DFT results

With HSE06 + spin-orbit coupling, we obtain for holes in AlNbO4 (space group P2/c) a S at carrier concentration 1e+18 cm⁻³ and T = 600 K of 792 μV/K, a S at carrier concentration 1e+19 cm⁻³ and T = 600 K of 593 μV/K, a S at carrier concentration 1e+20 cm⁻³ and T = 600 K of 396 μV/K and a S at carrier concentration 1e+21 cm⁻³ and T = 600 K of 208 μV/K. Calculations on holes in Bi3AlO6 (space group Cmc21) with HSE06 + spin-orbit coupling yield a S at carrier concentration 1e+18 cm⁻³ and T = 600 K of 782 μV/K, a S at carrier concentration 1e+19 cm⁻³ and T = 600 K of 584 μV/K, a S at carrier concentration 1e+20 cm⁻³ and T = 600 K of 387 μV/K and a S at carrier concentration 1e+21 cm⁻³ and T = 600 K of 199 μV/K.